CoH6Rb3 [Fm-3m, no. 225]; LAK; unit cell volume: 624.9 Å³; number of formula units Z: 4
BaRhF6 (barium hexafluoridorhodate(IV)) [R-3m, no. 166]; DFT-r2SCAN; unit cell volume (hexagonal axes): 345.8 Å³; number of atoms in the cell: 24; volume per atom: 14.41 Å³